Computed values

monoclinic HfO2 (P21/c), nearest-neighbor Mg(Hf)–N(O) pair by HSE => M_tot (q = +2) 1 Bohr magnetons, M_tot (q = +1) 0 Bohr magnetons, M_tot (q = 0) 1 Bohr magnetons, M_tot (q = -3) 0 Bohr magnetons
Ni3GeSe2S2 (C2) by r²SCAN => Ni-projected mean phonon frequency 160 cm-1, Ge-projected mean phonon frequency 181 cm-1, Se-projected mean phonon frequency 161 cm-1, S-projected mean phonon frequency 275 cm-1
La2MgNi4Ga3 (P-4m2) by r²SCAN => bulk modulus B0 95 GPa
La3YSi4O13 (P-1) by r²SCAN => mass per unit volume 4.84 g/cc, decomposition energy (negative if stable) 42 meV per atom, cohesive energy 6.80 eV atom⁻¹
Sr4ZnIn3 (P4/mmm) by r²SCAN => elastic modulus c11 43.8 GPa, elastic modulus c12 21.6 GPa, elastic modulus c13 23.6 GPa, elastic modulus c33 43.9 GPa, elastic modulus c44 29.1 GPa, elastic modulus c66 29.3 GPa
AcCuSeS (P21/c) by r²SCAN => selenium 4p band centre (filled states only, valence band top at zero) -3.00 eV, S 3p orbital occupancy per atom 4.7, sulfur 3p band centre (filled states only, valence band top at zero) -3.02 eV
BaAu2 (P6/mmm) by HSE06+SOC => intrinsic electrical conductivity in the a direction divided by the relaxation time at room temperature 460 ×10¹⁸ per Ω m s, intrinsic electrical conductivity in the a direction divided by the relaxation time at 600 K 460 ×10¹⁸ per Ω m s, intrinsic electrical conductivity in the a direction divided by the relaxation time at 900 K 460 ×10¹⁸ per Ω m s, intrinsic σ/τ along c at room temperature 230 ×10¹⁸ per Ω m s, intrinsic σ/τ along c at 600 K 230 ×10¹⁸ per Ω m s, intrinsic σ/τ along c at 900 K 230 ×10¹⁸ per Ω m s
CaCuAuGeS4 (C2) by MN12-SX => calculated band gap 1.03 eV
Li6Hf2O7 (C2/c) by r²SCAN => Hf 5d orbital occupancy per atom 1.8, hafnium 5d band centre (filled states only, valence band top at zero) -2.95 eV, O 2p orbital occupancy per atom 5.2, oxygen 2p band centre (filled states only, valence band top at zero) -1.78 eV
Ba2GaGeP (P21/m) by strained cells' stresses (r2SCAN) => P-wave modulus (AMSET input) 51 GPa
Nb4CoSi (P4/mcc) by r²SCAN => shear modulus G 108 GPa, E 275 GPa, Poisson ratio (ν) 0.27, mass per unit volume 7.97 g/cc, B 200 GPa, A^U 0.02
Ge3SeS2 (P21/m), holes by r2SCAN+SOC (remark: The undoped crystal's own electrons and holes change the coefficient by 10 μV/K or more up to 10¹⁸ per cm³ at 600 K and up to 10¹⁹ at 900 K, and the second set's often at heavier doping and lower temperature too. Those values, of which some even have their sign reversed, hang on the gap, and on giving electrons and holes the same relaxation time. r2SCAN usually makes a gap too narrow. HSE06 gives these bands a gap of 0.88 eV) => maximum power factor per unit relaxation time (PF/τ) at room temperature 4.8 ×10¹⁰ W/(m K² s), maximum power factor per unit relaxation time (PF/τ) at 600 K 13 ×10¹⁰ W/(m K² s)
SrMoSe4 (I41/a) by PET-MAD-S 1.6+D3(BJ) (machine-learned potential) => lowest ω_opt(Γ) (< 0 if imaginary) 25.99 cm-1
Pd5PtAl6 (Immm) by r²SCAN => N(EF) with SOC 0.31 per eV per atom
V11Ga (Immm) by r²SCAN => V 3d orbital occupancy per atom 4.0, band center ε_3d − EF of occupied V states -1.56 eV, Ga 4s orbital occupancy per atom 1.2, band center ε_4s − EF of occupied Ga states -7.22 eV, Ga 4p orbital occupancy per atom 2.8, band center ε_4p − EF of occupied Ga states -2.89 eV
Ba2ScWO6 (R-3m) by HSE => calculated band gap 0.60 eV
CoCu3 (P-6m2), (11-20) face, 7.5 Å thick layer by HSE => vacuum work function 4.31 eV
Ba2CuTaO6 (Fm-3m) by r²SCAN => abs(m_spin) on Cu (SOC) 0.98 Bohr magnetons
Hf3ZrC2N2 (P4mm) by SCAN => ΔHf -1.60 eV atom⁻¹
ordered PaTe0.5S0.5 (R-3m) by HSE => calculated band gap 0.00 eV
ordered Mg0.75Zn0.25O (Cm), Ag(i) center by the study of a defect in DD-RSH-CAM (with r2SCAN's lattice and size correction) => EC − ED (DD-RSH-CAM) 0.71 eV, EA − E_VBM of the defect (DD-RSH-CAM) 5.71 eV, deepest defect level from the nearest band edge (DD-RSH-CAM) 1.47 eV
Zn2Sn3O8 (C2/m) by r²SCAN => ΔHf -1.71 eV atom⁻¹
ordered W0.5Mo0.5Se2 (Cmm2), p-type carriers by HSE06+SOC => S (900 K, doping 1e+18 cm⁻³) 675 μV/K, S (900 K, doping 1e+19 cm⁻³) 478 μV/K, S (900 K, doping 1e+20 cm⁻³) 284 μV/K, S (900 K, doping 1e+21 cm⁻³) 110 μV/K
NaLi2Se2S7 (Imm2) by HSE => ΔHf -0.40 eV atom⁻¹
Cr2As (P4/nmm) by r²SCAN => magnetic moment 0.00 μB/atom
CaV3O7 (Pnma) by r2SCAN+U => elastic modulus c44 37.9 GPa, elastic modulus c55 25.2 GPa, elastic modulus c66 42.0 GPa
Rb2Pt3S4 (Fmmm) by HSE => calculated band gap 2.37 eV
Ce4ThN5H4 (I-4) by r²SCAN => magnetic moment 0.07 μB/atom
Hf2ZrNiPd3As4 (Pm) by r²SCAN => mean Bader atomic volume of hafnium 13.7 Å³, mean Bader atomic volume of zirconium 14.1 Å³, mean Bader atomic volume of nickel 13.1 Å³, mean Bader atomic volume of palladium 18.4 Å³, mean Bader atomic volume of arsenic 21.0 Å³
demicheleite-(Br) (BiSBr) (Pnma) by r2SCAN+rVV10 shifted to the HSE06 gap => direct absorption edge (α = 1 μm⁻¹) 2.83 eV, calculated excess of the optical onset over the energy gap 0.16 eV, direct absorption edge (α = 10 μm⁻¹) 3.34 eV, absorption coefficient at 589 nm from direct transitions 0.00 per μm, ideal solar conversion efficiency of a 0.5 micron thick PV cell without phonon-assisted absorption 6.1 %
ordered Sr0.75Ca0.25Mg2 (R3m) by r²SCAN => orbital-resolved DOS at EF for Sr 4d (eV⁻¹ per Sr atom) 1.22, orbital-resolved DOS at EF for Ca 3d (eV⁻¹ per Ca atom) 0.85
Zn(0001) on CoAsS(010) by r2SCAN+rVV10 => shortest interfacial contact distance 2.32 angstrom, interfacial dipole shift -0.63 eV